Compound	Symmetry	Theory	Result	observed
monoclinic Rb4PtO4	No. 12	r²SCAN shifted to the HSE06 gap	refractive index n (λ → ∞) 1.99; ion-clamped dielectric constant 3.96; n(589 nm) 1.94; long-wavelength birefringence 0.410; birefringence Δn at 589 nm 0.680; direct absorption edge (α = 1 μm⁻¹) 1.51 eV	-
orthorhombic Li3Sr2TaN4	No. 58	r²SCAN shifted to the HSE06 gap	refractive index n (λ → ∞) 2.25; ion-clamped dielectric constant 5.05; n(589 nm) 2.35; long-wavelength birefringence 0.063; birefringence Δn at 589 nm 0.088; Abbe's number 16	-
triclinic C13H10N2O3	No. 2	r²SCAN+rVV10 shifted to the HSE06 gap	refractive index n (λ → ∞) 1.88; ion-clamped dielectric constant 3.55; n(589 nm) 1.99; long-wavelength birefringence 0.476; birefringence Δn at 589 nm 0.625; Abbe's number 8.1	-
Ir2S2BrCl	Pmm2	r²SCAN+rVV10 shifted to the HSE06 gap	refractive index n (λ → ∞) 3.47; ion-clamped dielectric constant 12.1; n(589 nm) 4.27; long-wavelength birefringence 2.108; birefringence Δn at 589 nm 3.756; direct absorption edge (α = 1 μm⁻¹) 1.17 eV	-
B1 magnesium telluride	-	r²SCAN+rVV10 shifted to the HSE06 gap	refractive index n (λ → ∞) 2.76; ion-clamped dielectric constant 7.61; n(589 nm) 3.00; direct absorption edge (α = 1 μm⁻¹) 3.10 eV; calculated blueshift of the absorption onset from the bandgap 2.02 eV; direct absorption edge (α = 10 μm⁻¹) 3.29 eV	-
orthorhombic GaAsO3	No. 54	r²SCAN shifted to the HSE06 gap	refractive index n (λ → ∞) 2.02; ion-clamped dielectric constant 4.09; n(589 nm) 2.07; long-wavelength birefringence 0.188; birefringence Δn at 589 nm 0.209; Abbe's number 28	-
monoclinic RaSn2O2(OH)2	No. 11	r²SCAN+rVV10 shifted to the HSE06 gap	refractive index n (λ → ∞) 2.06; ion-clamped dielectric constant 4.26; n(589 nm) 2.18; long-wavelength birefringence 0.165; birefringence Δn at 589 nm 0.257; Abbe's number 11	-
Ag2ThF6	Immm	r²SCAN shifted to the HSE06 gap	refractive index n (λ → ∞) 1.60; ion-clamped dielectric constant 2.57; n(589 nm) 1.62; long-wavelength birefringence 0.019; birefringence Δn at 589 nm 0.020; Abbe's number 66	-
CaGe2O5	P-1	r²SCAN shifted to the HSE06 gap	refractive index n (λ → ∞) 1.82; ion-clamped dielectric constant 3.33; n(589 nm) 1.85; long-wavelength birefringence 0.043; birefringence Δn at 589 nm 0.045; Abbe's number 50	-
C6H4N2S2	P21/c	r²SCAN+rVV10 shifted to the HSE06 gap	refractive index n (λ → ∞) 1.96; ion-clamped dielectric constant 3.86; n(589 nm) 2.06; long-wavelength birefringence 0.504; birefringence Δn at 589 nm 0.628; Abbe's number 12	-
BiF3	Pnma	r²SCAN shifted to the HSE06 gap	refractive index n (λ → ∞) 1.83; ion-clamped dielectric constant 3.35; n(589 nm) 1.86; long-wavelength birefringence 0.052; birefringence Δn at 589 nm 0.051; Abbe's number 39	BiF3 (phase not stated): refractive index = 1.64 (at 10000 nm)
U(C2O4)2·2H2O	C2/c	r²SCAN+rVV10 shifted to the HSE06 gap	refractive index n (λ → ∞) 1.68; ion-clamped dielectric constant 2.83; n(589 nm) 1.71; long-wavelength birefringence 0.174; birefringence Δn at 589 nm 0.191; Abbe's number 33	-
monoclinic SrSn(PO4)2	No. 12	r²SCAN shifted to the HSE06 gap	refractive index n (λ → ∞) 1.65; ion-clamped dielectric constant 2.71; n(589 nm) 1.66; long-wavelength birefringence 0.041; birefringence Δn at 589 nm 0.043; Abbe's number 68	-
monoclinic Mn2VI6	No. 12	r²SCAN+U+rVV10 shifted to the HSE06 gap	refractive index n (λ → ∞) 2.17; ion-clamped dielectric constant 4.71; n(589 nm) 2.26; long-wavelength birefringence 0.067; birefringence Δn at 589 nm 0.082; Abbe's number 19	-
MgH2F6	C2/c	r²SCAN shifted to the HSE06 gap	refractive index n (λ → ∞) 1.35; ion-clamped dielectric constant 1.82; n(589 nm) 1.35; long-wavelength birefringence 0.127; birefringence Δn at 589 nm 0.132; Abbe's number 100	-
orthorhombic BaAgScSe3	No. 62	r²SCAN+rVV10 shifted to the HSE06 gap	refractive index n (λ → ∞) 2.67; ion-clamped dielectric constant 7.12; n(589 nm) 2.97; long-wavelength birefringence 0.087; birefringence Δn at 589 nm 0.187; direct absorption edge (α = 1 μm⁻¹) 1.85 eV	-
hexagonal Hf2N2Se	No. 194	r²SCAN shifted to the HSE06 gap	refractive index n (λ → ∞) 2.82; ion-clamped dielectric constant 7.98; n(589 nm) 2.98; long-wavelength birefringence 0.107; birefringence Δn at 589 nm 0.122; direct absorption edge (α = 1 μm⁻¹) 3.56 eV	-
monoclinic Cu2SnS2	No. 6	r²SCAN shifted to the HSE06 gap	refractive index n (λ → ∞) 3.17; ion-clamped dielectric constant 10.0; n(589 nm) 3.78; long-wavelength birefringence 0.173; birefringence Δn at 589 nm 0.178; direct absorption edge (α = 1 μm⁻¹) 1.52 eV	-
monoclinic Ba2HfSe4	No. 11	r²SCAN+rVV10 shifted to the HSE06 gap	refractive index n (λ → ∞) 2.32; ion-clamped dielectric constant 5.38; n(589 nm) 2.47; long-wavelength birefringence 0.025; birefringence Δn at 589 nm 0.025; Abbe's number 11	-
Ca5Ti2N6	P-1	r²SCAN shifted to the HSE06 gap	refractive index n (λ → ∞) 2.40; ion-clamped dielectric constant 5.74; n(589 nm) 2.55; long-wavelength birefringence 0.110; birefringence Δn at 589 nm 0.130; Abbe's number 12	-
Fr2MnPo2	Ibam	r²SCAN+rVV10 shifted to the HSE06 gap	refractive index n (λ → ∞) 2.31; ion-clamped dielectric constant 5.32; n(589 nm) 2.60; long-wavelength birefringence 0.133; birefringence Δn at 589 nm 0.179; direct absorption edge (α = 1 μm⁻¹) 2.23 eV	-
orthorhombic Cs4U2V2O13	No. 59	r²SCAN shifted to the HSE06 gap + SOC	refractive index n (λ → ∞) 1.86; ion-clamped dielectric constant 3.45; n(589 nm) 1.90; long-wavelength birefringence 0.046; birefringence Δn at 589 nm 0.056; Abbe's number 27	-
monoclinic Cs2GeS3	No. 12	r²SCAN+rVV10 shifted to the HSE06 gap	refractive index n (λ → ∞) 1.95; ion-clamped dielectric constant 3.80; n(589 nm) 2.01; long-wavelength birefringence 0.114; birefringence Δn at 589 nm 0.135; Abbe's number 21	-
RbTlPuF6	P-31c	r²SCAN shifted to the HSE06 gap	refractive index n (λ → ∞) 1.54; ion-clamped dielectric constant 2.37; n(589 nm) 1.55; long-wavelength birefringence 0.030; birefringence Δn at 589 nm 0.031; Abbe's number 54	-